Sc<sub>3</sub>IrPd<sub>2</sub> (No. 123) by r²SCAN → lightness (L*) 72, redness (a*) 1, CIELAB yellow-blue coordinate b* 17, C* (CIELAB color) 17
Zr<sub>2</sub>GeSi (No. 11) by r²SCAN → lightness (L*) 74, redness (a*) 3, CIELAB yellow-blue coordinate b* 3, C* (CIELAB color) 4
Nb12In3Si (Pmmm) by r²SCAN → lightness (L*) 80, redness (a*) 2, CIELAB yellow-blue coordinate b* 1, C* (CIELAB color) 3
Ta<sub>2</sub>Nb<sub>10</sub>RuAu<sub>3</sub> (No. 47) by r²SCAN → lightness (L*) 85, redness (a*) -1, CIELAB yellow-blue coordinate b* 0.00, C* (CIELAB color) 1
TiCoRhIr (No. 47) by r²SCAN → lightness (L*) 83, redness (a*) -1, CIELAB yellow-blue coordinate b* -4, C* (CIELAB color) 4
B2 MgAg (No. 221) by r²SCAN → lightness (L*) 89, redness (a*) -6, CIELAB yellow-blue coordinate b* -6, C* (CIELAB color) 9
LaPdAl<sub>3</sub> (No. 62) by r²SCAN → lightness (L*) 78, redness (a*) 0.00, CIELAB yellow-blue coordinate b* -2, C* (CIELAB color) 2
LaOTeS<sub>2</sub> (No. 129) by r²SCAN → lightness (L*) 79, redness (a*) 3, CIELAB yellow-blue coordinate b* 8, C* (CIELAB color) 8
Pd3Ag2Ga (Cmmm) by r²SCAN → lightness (L*) 80, redness (a*) 2, CIELAB yellow-blue coordinate b* 1, C* (CIELAB color) 2
Zr<sub>2</sub>Pd<sub>4</sub>Pt (No. 12) by r²SCAN → lightness (L*) 74, redness (a*) 0.00, CIELAB yellow-blue coordinate b* -2, C* (CIELAB color) 2
Ti<sub>2</sub>Ge<sub>3</sub>Si (No. 51) by r²SCAN → lightness (L*) 77, redness (a*) 1, CIELAB yellow-blue coordinate b* -1, C* (CIELAB color) 1
SrIrPtAl5 (Imm2) by r²SCAN → lightness (L*) 78, redness (a*) 7, CIELAB yellow-blue coordinate b* 5, C* (CIELAB color) 9
MgZr2Al2 (P4/mbm) by r²SCAN → lightness (L*) 78, redness (a*) -3, CIELAB yellow-blue coordinate b* 5, C* (CIELAB color) 6
LaYIrGa (No. 38) by r²SCAN → lightness (L*) 77, redness (a*) 1, CIELAB yellow-blue coordinate b* 1, C* (CIELAB color) 2
trigonal CaNi2P2Pa (P-3m1, #164) by r²SCAN → lightness (L*) 75, redness (a*) -1, CIELAB yellow-blue coordinate b* 9, C* (CIELAB color) 9
Ca<sub>3</sub>Mg<sub>3</sub>In<sub>8</sub> (No. 71) by r²SCAN → lightness (L*) 86, redness (a*) -1, CIELAB yellow-blue coordinate b* -1, C* (CIELAB color) 2